We ran PBEsol on the Ti-Ga compound Ti<sub>3</sub>Ga<sub>5</sub> (Pmmm) and found that its conventional cell volume is 121.4 Å³ and its number of formula units Z is 1. When magnesium cadmium zinc selenide (MgCdZnSe<sub>3</sub>) (P3m1) is calculated with PBEsol, the cell volume V (Z = 1) is 152.9 Å³. When AgInCl4 (C2/m, no. 12) is calculated with PBE+D3(BJ), the unit-cell volume is 301.1 Å³ and the number of atoms in the cell is 12. We ran PBE on alpha-cristobalite germanium dioxide (P4<sub>1</sub>2<sub>1</sub>2) and found that its volume of the conventional unit cell (12 atoms) is 188.6 Å³. We ran r2SCAN on strontium thioaluminate (Cccm) and found that its unit cell volume is 663.3 Å³ and its number of atoms in the cell is 28. When Cu<sub>2</sub>HPS<sub>4</sub> (P1) is calculated with PET-OMat-S (machine-learned potential), the unit cell volume is 137.0 Å³ and the number of formula units Z is 1. We ran r2SCAN on WRhPt (Imm2) and found that its unit cell volume (Z = 2) is 88.41 Å³ and its volume per atom is 14.74 Å³. We ran r2SCAN+rVV10 on CaMgHgCl6 (P-31c) and found that its cell volume V (Z = 2) is 442.4 Å³. When lead tin zinc sulfide (PbSn<sub>2</sub>ZnS<sub>4</sub>) (P4mm) is calculated with PBEsol, the volume of the conventional unit cell (8 atoms) is 181.6 Å³. When the Nb-V-Pd compound NbVPd (P-1) is calculated with r2SCAN, the unit cell volume (Z = 2) is 91.92 Å³ and the volume per atom is 15.32 Å³. We ran r2SCAN on MgCdSSe (P3m1) and found that its unit cell volume is 102.8 Å³ and its number of formula units Z is 1. We ran HSE06 on potassium gallium selenide (KGaSe<sub>2</sub>) (I4/mcm) and found that its volume of the conventional unit cell (Z = 4) is 429.5 Å³ and its volume per atom is 26.84 Å³. We ran PBE on NaCl-type thorium mononitride and found that its unit-cell volume (8 atoms) is 138.5 Å³. We ran r2SCAN on La<sub>2</sub>Ta<sub>2</sub>O<sub>5</sub>Se<sub>2</sub> (I4/mmm) and found that its unit cell volume (Z = 2) is 391.8 Å³ and its volume per atom is 17.81 Å³. When lithium vanadium telluride (LiVTe<sub>2</sub>) (P6<sub>3</sub>/mmc) is calculated with SevenNet-l3i5 (machine-learned potential), the volume of the unit cell is 186.2 Å³, the number of atoms in the cell is 8 and the volume per atom is 23.28 Å³. When manganese platinum oxide (MnPtO<sub>3</sub>) (R-3) is calculated with MACE-MPA-0 (machine-learned potential), the conventional cell volume (hexagonal axes) is 355.7 Å³ and the number of formula units Z is 6.